[r²SCAN+rVV10] Cl₆IrSr in C2/m: saturation magnetisation μ_0M_s = 0.059 T, spin polarisation at the Fermi level = -100 %
[r²SCAN] BaF₅In in P2₁2₁2₁: per-atom electron population of the occupied Ba(5p) states = 5.9, occupied Ba 5p band centre relative to the VBM = -8.29 eV, per-atom electron population of the occupied In(5s) states = 0.4, occupied In 5s band centre relative to the VBM = -4.11 eV, per-atom electron population of the occupied In(5p) states = 0.5, occupied In 5p band centre relative to the VBM = -2.53 eV
[PBE0] NiSO4 in Cmcm: calculated min. direct gap = 6.03 eV
[HSE] Sn₃Ti₁₂Zn in Im3̄m: calculated bandgap = 0.00 eV
[SOGGA11] BaGeP₂ in I4̄2d: G_VRH = 22.62 GPa, Young's modulus (Voigt–Reuss–Hill average) = 57.97 GPa, C11 = 97.96 GPa, C12 = 44.39 GPa, C13 = 23.47 GPa, C33 = 50.33 GPa
[r²SCAN+rVV10] Ac₂Br₃N in Ibam: avg. Bader charge (Ac) = 2.09 e, avg. Bader charge (N) = -1.85 e, avg. Bader charge (Br) = -0.78 e
[r²SCAN+rVV10] C₁₅H₁₅ClO₆ in P2₁: E_above_hull = 226 meV per atom, atomization energy per atom = 4.93 eV per atom, crystallographic density Dx = 1.51 g/cm3
[r²SCAN+U] Be₃Ge₃Mn₄O₁₂S in P4̄3n, T/K = 600: cubic anharmonic force as a percentage of the harmonic force at classical thermal displacements = 23, percent 4-phonon contribution to τ⁻¹ of heat-carrying phonons = 11, percentage contribution of tunneling to thermal conductivity = 12
[r²SCAN+rVV10] Cs2KYbBr6 in Fm-3m: E_above_hull = 21 meV per atom, atomization energy per atom = 3.36 eV per atom, crystallographic density Dx = 4.11 g/cm3, E_form (SOC) = -2.010 eV per atom
[r²SCAN] AuCdSn in F4̄3m: calculated bandgap = 0.00 eV
[r²SCAN] CaP₄Pd₄Sr₃ in Pmm2: formation energy = -1.12 eV per atom
[r²SCAN] La2Au3Al4Sb in P-4m2: DOS at EF = 0.37 per eV per atom
[r²SCAN+rVV10] LuNi2B2C in I4/mmm: cohesive energy (Ec) = 6.35 eV per atom
[HSE] H₈SnSr₂ in C2/m: cell length a = 9.882 Å, cell parameter along the b axis = 7.536 Å, cell parameter along the c axis = 4.612 Å, crystallographic density Dx = 3.097 g/cm3, mean nearest-neighbour (NN) spacing = 2.054 Å, lattice angle β of the conventional cell = 109.4 °
[r²SCAN + spin-orbit coupling] half-Heusler RhSbZr, free holes (remark: The undoped crystal's own electrons and holes change the coefficient by 10 μV/K or more up to 10¹⁸ per cm³ at 900 K, and the second set's often at heavier doping and lower temperature too. Those values hang on the gap, and on giving electrons and holes the same relaxation time. HSE06 gives these bands a gap of 1.49 eV): Seebeck coefficient at 600 K and a carrier concentration of 1e+18 cm⁻³ = 634 μV/K, Seebeck coefficient at 600 K and a carrier concentration of 1e+19 cm⁻³ = 437 μV/K, Seebeck coefficient at 600 K and a carrier concentration of 1e+20 cm⁻³ = 249 μV/K, Seebeck coefficient at 600 K and a carrier concentration of 1e+21 cm⁻³ = 110 μV/K
[HSE] BiO₃Sc in R3c, V(O) (remark: further charges may be stable): charge-state transition level (0/+2) referenced to the VBM = 2.67 eV, charge-state transition level (0/+2) under the CBM = 1.62 eV, charge-state transition level (-2/0) referenced to the VBM = 3.35 eV, charge-state transition level (-2/0) under the CBM = 0.94 eV